Computed values

TiVC2 in R-3m, rhombohedral
functional: r²SCAN, for its lowest face
γs: 1.52 J/m²
electron work function: 4.11 eV

BiSc4N2S in P-6m2
functional: r²SCAN
absorptive part of the interband relative permittivity at 3 eV: 8.5
absorptive part of the interband relative permittivity at 5 eV: 8.1

Ba2Au2In3 in C2/m
functional: r²SCAN
Ba 5d projected DOS at the Fermi level (states/eV per Ba atom): 0.73
Au 5d projected DOS at the Fermi level (states/eV per Au atom): 0.097
In 5s projected DOS at the Fermi level (states/eV per In atom): 0.071
In 5p projected DOS at the Fermi level (states/eV per In atom): 0.54

scheelite-type YVO4
functional: PBEsol
theoretical bandgap energy: 2.72 eV
experimental value: YVO4 (I41/amd): band gap 3.8 eV

ZrPd4In3 in P4/mmm, tetragonal
functional: r²SCAN
intraband plasma frequency: 4.71 eV
vF,rms: 5.69 ×10⁵ m/s
resistivity–mean free path product (ρλ): 13.1 ×10⁻¹⁶ Ω m²
ωp,min: 4.36 eV
maximum Drude plasma frequency: 4.87 eV
product of resistivity and electron mean free path along the most favourable axis: 12.8 ×10⁻¹⁶ Ω m²

V(BF4)2 in C2/m
functional: r²SCAN+U+rVV10
300 K effective density of valence-band states NV: 1.4e+21 cm⁻³
separation of the two highest valence bands in the VBM spin channel: 0.02 eV

SrCaAg2F6 in P21/c
functional: r²SCAN with spin–orbit coupling
spin-orbit-induced spin splitting in the valence band: 0.00 meV
valence-band linear Rashba/Dresselhaus spin-splitting coefficient: 0.00 eV Å
energy separation of the spin-split conduction bands: 0.00 meV
CB spin-splitting coefficient α: 0.00 eV Å

TiO2, H diffusing interstitially, anatase, 1+ charge state
functional: RPA+ on r²SCAN's orbitals
remark: this method missed its lab check
hopping barrier within the (0 0 1) plane: 0.54 eV